DFT results

| Crystal | Symmetry | Functional | Result |
|---|---|---|---|
| rhombohedral K4ScPu3Te8 | R-3m | r2SCAN+rVV10 shifted to the HSE06 gap | index of refraction at 589 nm for light polarized perpendicular to the c-axis 3.07; refractive index n in the crystallographic c direction at λ = 589 nm 2.47 |
| orthorhombic Sm2FeN3 | Immm | r2SCAN shifted to the HSE06 gap | index of refraction for a-polarized light (589 nm) 2.59; refractive index along the b axis at 589 nm 5.34; refractive index n in the crystallographic c direction at λ = 589 nm 5.03 |
| monoclinic CaBiCrO5 | P21/c | r2SCAN+U shifted to the HSE06 gap | index of refraction at 589 nm along a principal axis tilted 3° from a 2.07; principal refractive index at 589 nm (axis nearly normal to the ab plane) 2.34; refractive index along the b axis at 589 nm 2.59 |
| Cs2TlCd2Cl7 | I4/mmm | r2SCAN+rVV10 shifted to the HSE06 gap | index of refraction at 589 nm for light polarized perpendicular to the c-axis 1.83; refractive index n in the crystallographic c direction at λ = 589 nm 1.84 |